DFT results

formula	space group	case	method	remark	magnetization M [μB per atom]
copper mercury fluoride (CuHgF5)	C2/m, monoclinic	-	WC	-	0.15
calcium titanium oxide (Ca3TiO5)	P2_1/m, monoclinic	-	r²SCAN	-	0.00
lutetium ruthenium oxide (Lu3RuO7)	Amm2, orthorhombic	-	r²SCAN	-	0.00
Rb2MnBr4	Fmmm	+2% uniaxial strain along [001]	GGA-PBEsol	-	0.00
Sr5Sn3	I4/mcm	-	GGA-PBEsol	-	0.00
magnesium chromium fluoride (MgCrF5)	C2/c, monoclinic	uudd state	MGGAC	-	0.00
thorium titanium nitride (ThTi6N2)	C2/m, monoclinic	-	r²SCAN	the magnetic order is undecided	0.06
Zr2TiNbSb2	Immm	-	r²SCAN	-	0.00